First-principles data

MgCdSe2 (space group Amm2) by r²SCAN => transverse speed of sound in a polycrystal 1.578 km/s, elastic Debye temperature 171.8 K
CrW$_{3}$Sb$_{8}$ (space group P422) by MACE-MPA-0 (machine-learned potential) (remark: not the ground state) => transverse speed of sound in a polycrystal 2.211 km/s, elastic Debye temperature 266.6 K
Ti$_{3}$Si$_{3}$Mo$_{2}$Ru$_{4}$ (space group I4/mmm) by SevenNet-0 (machine-learned potential) => transverse speed of sound in a polycrystal 2.508 km/s, elastic Debye temperature 350.9 K
MgGaTlSe$_{2}$Te$_{2}$ (space group C2) by PBEsol => transverse speed of sound in a polycrystal 1.595 km/s, elastic Debye temperature 170.8 K
Li$_{2}$CaAsP (space group Fmm2), Fmm2 order by PET-OMat-S (machine-learned potential) => transverse speed of sound in a polycrystal 2.958 km/s, elastic Debye temperature 372.8 K
In3AlP2Sb2 (space group Pmm2) by SOGGA => transverse speed of sound in a polycrystal 2.291 km/s, elastic Debye temperature 251.0 K